half-Heusler MnPdTe / r2SCAN (remark: metallic, and in good metals electrons carry most of the heat) / bulk over shear modulus 5.10 / longitudinal sound speed 3.85 km/s / transverse sound speed 1.52 km/s / mean sound speed 1.72 km/s / Debye temperature 186 K / minimum lattice thermal conductivity 0.50 W/(m K)
monoclinic Na3 Pu2 S6 Zr1 (space group No. 12) / r2SCAN / states at the Fermi level per eV per atom of its element (Pu 6d) 0.19 / states at the Fermi level per eV per atom of its element (Pu 5f) 1.41 / states at the Fermi level per eV per atom of its element (Zr 4d) 0.89 / states at the Fermi level per eV per atom of its element (S 3p) 0.040